Simulation summary

With r2SCAN meta-GGA, we obtain for a statistically disordered mixed crystal of In₀.₇₅V₀.₂₅N in P6₃mc a mean sizes of spin moments in atomic spheres (V) of 1.35 μB.
Calculations on a statistically disordered mixed crystal of YV₀.₅Mn₀.₅O₃ in Pnma with r²SCAN+U yield a mean sizes of spin moments in atomic spheres (Mn) of 3.49 μB and a mean sizes of spin moments in atomic spheres (V) of 1.41 μB.
With r2SCAN meta-GGA, we obtain for a statistically disordered mixed crystal of Cr₀.₅Ni₀.₅B in Cmcm a mean sizes of spin moments in atomic spheres (Ni) of 0.09 μB and a mean sizes of spin moments in atomic spheres (Cr) of 0.91 μB.
With r2SCAN meta-GGA, we obtain for a statistically disordered mixed crystal of Si₂.₂₅Fe₀.₇₅N₄ in P6₃/m a mean sizes of spin moments in atomic spheres (Fe) of 2.76 μB.
With r2SCAN meta-GGA, we obtain for a statistically disordered mixed crystal of Cr₁.₅Nb₀.₅GaC in P6₃/mmc a mean sizes of spin moments in atomic spheres (Cr) of 1.85 μB and a mean sizes of spin moments in atomic spheres (Ga) of 0.07 μB.